Simulation summary

- thallous hydroxide in P2₁, #4: rev-vdW-DF2 calculated density 7.22 g/cm³, energy relative to competing phases 3 meV atom⁻¹; vs lab value: TlOH (phase not stated): density = 7.44 g/cm³ (298 K)